hybrid DFT (HSE06) gives monoclinic H8SeSr8Te3 in C2/m, monoclinic a ΔE_mix vs. I4/mmm Sr2TeH2 and I4/mmm Sr2SeH2 of 6.039 meV atom⁻¹.